First-principles data

Q: What does r2SCAN+DMFT at 600 K with a fixed double counting, paramagnetic give for TaCoTe2 in P21/c (double counting: fixed, bands: r2scan, kelvin: 600)?
A: The charge gap of the paramagnetic DMFT solution is 0.0 eV, the m*/m_band (DMFT) is 1.30, the γ per formula unit (DMFT) is 5.7 mJ/(mol K²), the largest persistent on-site moment along one axis in the paramagnetic DMFT solution is 0.20 μB and the largest instantaneous local magnetic moment along one axis from DMFT is 1.40 μB.